Simulation summary

We ran HSE06 + SOC on rhombohedral ordered Bi₂Te₁.₅Se₁.₅ (R3m, no. 160) and found that its minimum electron effective mass m*e,min over all directions is 0.21 m₀, its largest eigenvalue of the electron effective-mass tensor is 2.2 m₀, its me* (DOS) is 0.44 m₀, its effective DOS Nc (T = 300 K) is 7.4e+18 cm^-3, its effective mass of holes is 0.40 m₀ and its smallest principal hole effective mass is 0.30 m₀.
We ran HSE06 + SOC on rhombohedral yttrium bismuth selenide (YBiSe₃) (R3m, no. 160) and found that its minimum electron effective mass m*e,min over all directions is 0.38 m₀, its largest eigenvalue of the electron effective-mass tensor is 0.83 m₀, its me* (DOS) is 0.63 m₀, its effective DOS Nc (T = 300 K) is 1.3e+19 cm^-3, its effective mass of holes is 0.55 m₀ and its smallest principal hole effective mass is 0.45 m₀.